## VMn3O8 (vanadium manganese oxide) (space group R-3m, #166)
PBE+D3(BJ) results
remark: doubtful: the average over energy may be far from the value at the Fermi level itself, and can even change the other way
spin polarisation in the vicinity of the Fermi level: 32.82 %